Calculated properties

crystal & symmetry & functional & remark & result \\
\hline
orthorhombic Co1 Li3 O4 & Cmmm, no. 65 & SevenNet-l3i5 (machine-learned potential) & not the ground state & volume of the unit cell 133.3 Å³; number of formula units Z 2 \\
V2O3F4 & Cc & r2SCAN+U & - & conventional cell volume 541.8 Å³; number of formula units Z 4 \\
V4Mo3Al & P4/mmm & DFT (r2SCAN) & - & unit cell volume 114.6 Å³; number of atoms in the cell 8 \\
Ni3Au2AgSn2 & Amm2 & PET-OMat-S (machine-learned potential) & - & unit-cell volume (16 atoms) 260.8 Å³ \\
monoclinic Ba5 La1 P32 Th25 & P2/m, no. 10 & DFT (PBEsol) & - & unit cell volume (63 atoms) 1661 Å³ \\
dwornikite (NiSO4·H2O) & - & hybrid DFT (HSE06) & - & cell volume (36 atoms) 349.9 Å³; volume per atom 9.720 Å³ \\
tetragonal Sn2 Sr1 & I41/amd, no. 141 & SevenNet-0 (machine-learned potential) & - & volume of the conventional unit cell 406.5 Å³; number of formula units Z 4; volume per atom 33.87 Å³ \\
triclinic Ge1 N4 O2 Si3 & P1, no. 1 & DFT (PBEsol) & - & volume of the conventional unit cell 123.9 Å³; number of formula units Z 1 \\
orthorhombic As2 Ga2 Ta1 Y1 & F222, no. 22 & PET-MAD-S 1.6 (machine-learned potential) & - & unit cell volume (Z = 4) 440.4 Å³; volume per atom 18.35 Å³ \\
orthorhombic Mn1 Pt5 & Amm2, no. 38 & DFT (PBEsol) & - & unit-cell volume 177.5 Å³; number of atoms in the cell 12 \\
hexagonal As1 Cr1 Rh1 & P-62m, no. 189 & DFT (r2SCAN) & - & unit-cell volume 134.5 Å³; number of formula units Z 3 \\
hexagonal Re1 Se4 Ti1 & P-6m2, no. 187 & PBE+D3(BJ) & - & conventional cell volume 121.5 Å³; number of atoms in the cell 6 \\
NiFeF7 & P-1 & DFT (r2SCAN) & - & unit cell volume 211.1 Å³; number of formula units Z 2 \\
orthorhombic Co1 Si1 Zr1 & Cmcm, no. 63 & DFT (r2SCAN) & - & cell volume (Z = 4) 175.5 Å³ \\
rutile SnO2 & P42/mnm & vdW-DF & - & volume of the conventional unit cell 80.50 Å³; number of formula units Z 2 \\
ErPt2Si & Pnma & DFT (PBE) & - & unit cell volume (Z = 4) 278.9 Å³ \\
BaAuAgGe2 & I-4m2 & DFT (PBEsol) & - & unit cell volume 220.7 Å³; number of atoms in the cell 10 \\
tetragonal Au1 Ba1 In1 Sn2 & I4mm, no. 107 & DFT (r2SCAN) & - & unit cell volume 283.5 Å³; number of formula units Z 2 \\
tetragonal Ag1 Sr8 & I4/mmm, no. 139 & DFT (r2SCAN) & - & unit cell volume 888.3 Å³; number of formula units Z 2 \\
monoclinic Ca2 F1 Fe1 Mn1 Nb2 O11 Sr2 & Cc, no. 9 & DFT (r2SCAN) & - & volume of the unit cell (Z = 4) 1002 Å³ \\
monoclinic Ga4 S2 Se1 Te1 & Cm, no. 8 & rev-vdW-DF2 & - & unit cell volume 395.7 Å³; number of formula units Z 2; volume per atom 24.73 Å³ \\
trigonal Au1 Bi1 Cu1 Sn1 & P3m1, no. 156 & PET-OMat-S (machine-learned potential) & - & unit cell volume (4 atoms) 91.70 Å³ \\
tetragonal Al5 Nb1 W2 & I4/mmm, no. 139 & DFT-LDA & - & unit cell volume 241.0 Å³; number of atoms in the cell 16 \\
ScHfRhZn & P4mm & PET-OMAD-S (machine-learned potential) & - & unit cell volume (Z = 1) 69.03 Å³; volume per atom 17.26 Å³ \\
monoclinic Al5 As3 N1 P1 & Cm, no. 8 & mBEEF & - & unit cell volume 383.0 Å³; number of formula units Z 2 \\
orthorhombic C1 Ca4 N4 & Pnma, no. 62 & hybrid DFT (HSE06) & - & cell volume (Z = 4) 561.6 Å³ \\
pyrite-type PtP2 & - & MACE-MPA-0 (machine-learned potential) & - & unit cell volume (12 atoms) 191.3 Å³; volume per atom 15.95 Å³ \\
trigonal Al1 Hf1 N3 Nb1 & P3m1, no. 156 & PET-OMat-S (machine-learned potential) & - & unit cell volume 63.09 Å³; number of formula units Z 1 \\
monoclinic Te8 Ti1 Zr3 & P2/m, no. 10 & PBE+D3(BJ) & doubtful & cell volume 327.9 Å³; number of atoms in the cell 12 \\
Sr2IrCuO6 & I4/m & DFT (r2SCAN) & not the ground state & unit cell volume 244.3 Å³; number of atoms in the cell 20 \\
Ti9In2Ga & P4/mmm & DFT (r2SCAN) & - & cell volume (Z = 1) 216.7 Å³; volume per atom 18.06 Å³ \\
triclinic H4 Mg1 O10 Se2 Zn1 & P-1, no. 2 & DFT (PBE) & - & conventional cell volume 203.3 Å³; number of atoms in the cell 18 \\